crystal & symmetry & system & method & remark & result \\
\hline
3C-SiC & F-43m & Si on C's site & DD-RSH-CAM & further charges may be stable & zero phonon line (electron capture at charge +1) 1.92 eV; relaxation energy (electron capture at charge +1) 0.41 eV; mean phonon energy (electron capture at charge +1) 85 meV; lower bound on the Huang Rhys factor (electron capture at charge +1) 4.8; classical barrier to nonradiative capture (electron capture at charge +1) 1.42 eV; emission peak if radiative (electron capture at charge +1) 1.52 eV \\
CaFe2O4-type SrY$_{2}$O$_{4}$ & - & point defect $\mathrm{Y_{i}}$ & HSE06 & - & zero phonon line (hole capture at charge +2) 4.54 eV; relaxation energy (hole capture at charge +2) 0.91 eV; emission peak if radiative (hole capture at charge +2) 3.63 eV; emission width at 300 K (hole capture at charge +2) 0.60 eV \\
trigonal ScTiSbO$_{6}$ & P$\bar{3}$1c, trigonal & point defect $\mathrm{Cr_{Sc}}$ & r2SCAN with HSE06 band edges & - & zero phonon line (electron capture at charge +1) 2.95 eV; relaxation energy (electron capture at charge +1) 0.75 eV; mean phonon energy (electron capture at charge +1) 75 meV; lower bound on the Huang Rhys factor (electron capture at charge +1) 10.0; classical barrier to nonradiative capture (electron capture at charge +1) 1.62 eV; emission peak if radiative (electron capture at charge +1) 2.21 eV \\
tetragonal MgBeSn$_{2}$P$_{4}$ & I$\bar{4}$, tetragonal & point defect $\mathrm{V_{Be}}$ & r2SCAN with HSE06 band edges & - & zero phonon line (electron capture at charge -1) 1.15 eV; relaxation energy (electron capture at charge -1) 1.00 eV \\
MgAl2O4 spinel & Fd-3m & interstitial H & r2SCAN with HSE06 band edges & - & zero phonon line (hole capture at charge -1) 4.78 eV; relaxation energy (hole capture at charge -1) 1.57 eV; mean phonon energy (hole capture at charge -1) 77 meV; lower bound on the Huang Rhys factor (hole capture at charge -1) 20.3; classical barrier to nonradiative capture (hole capture at charge -1) 1.63 eV; emission peak if radiative (hole capture at charge -1) 3.20 eV \\
apatite-type Sr$_{5}$V$_{3}$O$_{12}$F & - & point defect $\mathrm{Vac_{O}}$, Wyckoff site 6h, x = 0.53, y = 0.13, z = 0.25 & r2SCAN with HSE06 band edges & further charges may be stable & zero phonon line (hole capture at charge +1) 3.59 eV; relaxation energy (hole capture at charge +1) 0.84 eV; mean phonon energy (hole capture at charge +1) 80 meV; lower bound on the Huang Rhys factor (hole capture at charge +1) 10.6; classical barrier to nonradiative capture (hole capture at charge +1) 2.25 eV; emission peak if radiative (hole capture at charge +1) 2.75 eV \\
monoclinic YSeF & P2$_{1}$/m, monoclinic & point defect $\mathrm{Mg_{Y}}$, crystallographic site 2e, x/a = 0.54, y/b = 0.25, z/c = 0.37 & r2SCAN with HSE06 band edges & further charges may be stable & zero phonon line (electron capture at charge 0) 2.67 eV; relaxation energy (electron capture at charge 0) 0.59 eV; mean phonon energy (electron capture at charge 0) 22 meV; lower bound on the Huang Rhys factor (electron capture at charge 0) 26.2; classical barrier to nonradiative capture (electron capture at charge 0) 1.84 eV; emission peak if radiative (electron capture at charge 0) 2.08 eV \\
β-La$_{2}$WO$_{6}$ & P2$_{1}$2$_{1}$2$_{1}$, orthorhombic & point defect $\mathrm{Zr_{La}}$, 4a site at (0.07, 0.08, 0.92) & r2SCAN with HSE06 band edges & further charges may be stable & zero phonon line (electron capture at charge +2) 3.69 eV; relaxation energy (electron capture at charge +2) 1.40 eV; mean phonon energy (electron capture at charge +2) 50 meV; lower bound on the Huang Rhys factor (electron capture at charge +2) 27.9; classical barrier to nonradiative capture (electron capture at charge +2) 0.94 eV; emission peak if radiative (electron capture at charge +2) 2.30 eV \\